Calculated properties

When conduction-band electrons in cubic Ag2CrO4 (disilver chromate) [Fd-3m] is calculated with r²SCAN + spin-orbit coupling (remark: The undoped crystal's own electrons and holes change the coefficient by 10 μV/K or more up to 10¹⁸ per cm³ at 900 K, and the second set's often at heavier doping and lower temperature too. Those values hang on the gap, and on giving electrons and holes the same relaxation time. r2SCAN usually makes a gap too narrow. HSE06 gives these bands a gap of 2.42 eV), the thermoelectric power at 600 K and a carrier density of 1e+18 cm⁻³ is -822 μV K⁻¹, the thermoelectric power at 600 K and a carrier density of 1e+19 cm⁻³ is -624 μV K⁻¹, the thermoelectric power at 600 K and a carrier density of 1e+20 cm⁻³ is -426 μV K⁻¹ and the thermoelectric power at 600 K and a carrier density of 1e+21 cm⁻³ is -230 μV K⁻¹. We ran r²SCAN + spin-orbit coupling on conduction-band electrons in orthorhombic ordered Hf0.5Ti0.5O2 [P21212] (remark: The electrons are so heavy that they may hop rather than move in bands, which the calculation assumes) and found that its thermoelectric power at 600 K and a carrier density of 1e+18 cm⁻³ is -827 μV K⁻¹, its thermoelectric power at 600 K and a carrier density of 1e+19 cm⁻³ is -629 μV K⁻¹, its thermoelectric power at 600 K and a carrier density of 1e+20 cm⁻³ is -431 μV K⁻¹ and its thermoelectric power at 600 K and a carrier density of 1e+21 cm⁻³ is -238 μV K⁻¹. We ran HSE06 + spin-orbit coupling on p-type carriers in orthorhombic Ca2GeS3 [Immm] and found that its thermoelectric power at 600 K and a carrier density of 1e+18 cm⁻³ is 694 μV K⁻¹, its thermoelectric power at 600 K and a carrier density of 1e+19 cm⁻³ is 496 μV K⁻¹, its thermoelectric power at 600 K and a carrier density of 1e+20 cm⁻³ is 298 μV K⁻¹ and its thermoelectric power at 600 K and a carrier density of 1e+21 cm⁻³ is 105 μV K⁻¹. We ran HSE06 + spin-orbit coupling on p-type carriers in rhombohedral LaAl3(BO3)4 [R32] and found that its thermoelectric power at 600 K and a carrier density of 1e+18 cm⁻³ is 681 μV K⁻¹, its thermoelectric power at 600 K and a carrier density of 1e+19 cm⁻³ is 483 μV K⁻¹, its thermoelectric power at 600 K and a carrier density of 1e+20 cm⁻³ is 289 μV K⁻¹ and its thermoelectric power at 600 K and a carrier density of 1e+21 cm⁻³ is 120 μV K⁻¹. When p-type carriers in rhombohedral SnGeO3 [R-3] is calculated with r²SCAN + spin-orbit coupling, the thermoelectric power at 600 K and a carrier density of 1e+18 cm⁻³ is 503 μV K⁻¹, the thermoelectric power at 600 K and a carrier density of 1e+19 cm⁻³ is 308 μV K⁻¹ and the thermoelectric power at 600 K and a carrier density of 1e+20 cm⁻³ is 133 μV K⁻¹. When p-type carriers in triclinic BaP8 [P-1] is calculated with HSE06 + spin-orbit coupling, the thermoelectric power at 600 K and a carrier density of 1e+18 cm⁻³ is 630 μV K⁻¹, the thermoelectric power at 600 K and a carrier density of 1e+19 cm⁻³ is 433 μV K⁻¹, the thermoelectric power at 600 K and a carrier density of 1e+20 cm⁻³ is 238 μV K⁻¹ and the thermoelectric power at 600 K and a carrier density of 1e+21 cm⁻³ is 62 μV K⁻¹. When conduction-band electrons in tetragonal NbTe4 (niobium tetratelluride) [P4/mcc] is calculated with HSE06 + spin-orbit coupling, the thermoelectric power at 600 K and a carrier density of 1e+18 cm⁻³ is -11 μV K⁻¹, the thermoelectric power at 600 K and a carrier density of 1e+19 cm⁻³ is -11 μV K⁻¹, the thermoelectric power at 600 K and a carrier density of 1e+20 cm⁻³ is -11 μV K⁻¹ and the thermoelectric power at 600 K and a carrier density of 1e+21 cm⁻³ is -6 μV K⁻¹. When conduction-band electrons in monoclinic Ag2PdP2O7 [C2/c] is calculated with HSE06 + spin-orbit coupling, the thermoelectric power at 600 K and a carrier density of 1e+18 cm⁻³ is -715 μV K⁻¹, the thermoelectric power at 600 K and a carrier density of 1e+19 cm⁻³ is -517 μV K⁻¹, the thermoelectric power at 600 K and a carrier density of 1e+20 cm⁻³ is -319 μV K⁻¹ and the thermoelectric power at 600 K and a carrier density of 1e+21 cm⁻³ is -126 μV K⁻¹. We ran HSE06 + spin-orbit coupling on conduction-band electrons in shirokshinite (K0.5Na0.5MgSi2O5F) and found that its thermoelectric power at 600 K and a carrier density of 1e+18 cm⁻³ is -494 μV K⁻¹, its thermoelectric power at 600 K and a carrier density of 1e+19 cm⁻³ is -298 μV K⁻¹ and its thermoelectric power at 600 K and a carrier density of 1e+20 cm⁻³ is -124 μV K⁻¹. When p-type carriers in cubic ordered Mg0.25Cd0.75Se [P-43m] is calculated with r²SCAN + spin-orbit coupling, the thermoelectric power at 600 K and a carrier density of 1e+18 cm⁻³ is 643 μV K⁻¹, the thermoelectric power at 600 K and a carrier density of 1e+19 cm⁻³ is 446 μV K⁻¹, the thermoelectric power at 600 K and a carrier density of 1e+20 cm⁻³ is 255 μV K⁻¹ and the thermoelectric power at 600 K and a carrier density of 1e+21 cm⁻³ is 110 μV K⁻¹. We ran HSE06 + spin-orbit coupling on conduction-band electrons in orthorhombic PtSiS [Pca21] and found that its thermoelectric power at 600 K and a carrier density of 1e+18 cm⁻³ is -533 μV K⁻¹, its thermoelectric power at 600 K and a carrier density of 1e+19 cm⁻³ is -339 μV K⁻¹, its thermoelectric power at 600 K and a carrier density of 1e+20 cm⁻³ is -165 μV K⁻¹ and its thermoelectric power at 600 K and a carrier density of 1e+21 cm⁻³ is -63 μV K⁻¹. When holes in BaY2O4 [Pnma] is calculated with r²SCAN + spin-orbit coupling, the thermoelectric power at 600 K and a carrier density of 1e+18 cm⁻³ is 772 μV K⁻¹, the thermoelectric power at 600 K and a carrier density of 1e+19 cm⁻³ is 574 μV K⁻¹, the thermoelectric power at 600 K and a carrier density of 1e+20 cm⁻³ is 376 μV K⁻¹ and the thermoelectric power at 600 K and a carrier density of 1e+21 cm⁻³ is 188 μV K⁻¹.